Crystal	Symmetry	Case	Method	Result
rubidium auride (110)/barium stannate (110) interface	-	-	r²SCAN+rVV10 with HSE06 band edges	valence offset (film less substrate) 2.69 eV; conduction offset (film less substrate) 0.282 eV
CaTiW(PO4)3	Cc	-	r²SCAN+U	elastic constant (C46) -10.2 GPa
Lu6MnCo9Si2	P-3m1	double counting: fixed, bands: pbesol, kelvin: 600	PBEsol+DMFT at 600 K with a fixed double counting, paramagnetic	paramagnet's gap by DMFT 0.0 eV; lasting local moment by DMFT 2.11 μB; instantaneous local moment by DMFT 2.78 μB
Sc5Pd3	P4/mmm	(110) surface	r2SCAN meta-GGA	work function 3.47 eV